Calculated properties

r2SCAN+U gives InCr2F6 (C2) a mean Bader basin volume (In) of 31.0 Å³, a mean Bader basin volume (Cr) of 9.4 Å³ and a mean Bader basin volume (F) of 15.8 Å³.